First-principles data

[r2SCAN] BaNiO2 [Cmcm]: O rms vibrational amplitude per axis at 0 K = 5.7 pm, O rms vibrational amplitude per axis at 300 K = 9.5 pm, Ni rms vibrational amplitude per axis at 0 K = 4.0 pm, Ni rms vibrational amplitude per axis at 300 K = 8.3 pm, Ba rms vibrational amplitude per axis at 0 K = 4.0 pm, Ba rms vibrational amplitude per axis at 300 K = 10.7 pm
[r2SCAN] orthorhombic Be1 O4 Zn3 [Pmn2_1, No. 31]: Be rms vibrational amplitude per axis at 0 K = 5.9 pm, Be rms vibrational amplitude per axis at 300 K = 7.5 pm, O rms vibrational amplitude per axis at 0 K = 5.2 pm, O rms vibrational amplitude per axis at 300 K = 7.4 pm, Zn rms vibrational amplitude per axis at 0 K = 4.1 pm, Zn rms vibrational amplitude per axis at 300 K = 7.8 pm